Simulation summary

When As2GeTe4 [Pnma] is calculated with r²SCAN+rVV10, the main component Vzz of the EFG tensor at Ge is -4.61 ×10²¹ V/m², the EFG asymmetry parameter η at the Ge site is 0.14, the absolute value of the nuclear quadrupole coupling constant of germanium is 21.8 MHz and the highest pure quadrupole resonance frequency of germanium is 3.64 MHz.
When Ca8Al intermetallic [I4/mmm] is calculated with r²SCAN, the main component Vzz of the EFG tensor at Al is -1.30 ×10²¹ V/m², the EFG asymmetry parameter η at the Al site is 0.00, the absolute value of the nuclear quadrupole coupling constant of aluminum is 4.62 MHz and the highest pure quadrupole resonance frequency of aluminum is 1.38 MHz.